{"formula": "intermetallic CeRuCr", "sg": "Imma, No. 74", "xc": "PET-OMat-S (machine-learned potential)", "remark": "not the ground state", "volume of the unit cell [Å³]": 206.7, "number of atoms in the cell": 12, "volume per atom [Å³]": 17.23}
{"formula": "HgCuAgSiSe4", "sg": "I-4, No. 82", "xc": "HSE06+D3", "unit cell volume [Å³]": 370.4, "number of atoms in the cell": 16}
{"formula": "Sc2Rh4ZnPb", "sg": "R-3m", "xc": "HSE06 hybrid DFT", "unit cell volume (hexagonal axes, 24 atoms) [Å³]": 380.3}
{"formula": "Al8P3As4Sb", "sg": "Pm, No. 6", "xc": "optB88-vdW", "cell volume [Å³]": 371.8, "number of formula units Z": 1}
{"formula": "intermetallic ZrTa2Ru", "sg": "P4mm, No. 99", "xc": "PET-OMAD-S (machine-learned potential)", "unit-cell volume (4 atoms) [Å³]": 69.43}
{"formula": "Fe4Pt3Pd", "sg": "P-1", "xc": "PET-OMat-S (machine-learned potential)", "unit cell volume [Å³]": 111.6, "number of formula units Z": 1}
{"formula": "ordered Cs0.5Rb0.5Hg", "sg": "P-1, No. 2", "xc": "DFT (PBEsol)", "cell volume V (8 atoms) [Å³]": 348.0, "volume per atom [Å³]": 43.50}
{"formula": "strontium yttrium osmium oxide (Sr2YOsO6)", "sg": "P4/mnc, No. 128", "xc": "r2SCAN meta-GGA", "cell volume V (Z = 2) [Å³]": 276.8}